Simulation summary

formula & symmetry & theory & bulk modulus K [GPa] \\
\hline
yttrium nickel fluoride (YNiF$_{5}$) & C2/c, No. 15 & r²SCAN+U & 100 \\
Hf$_{2}$Pd$_{2}$In intermetallic & P4/mbm, No. 127 & PBEsol & 150 \\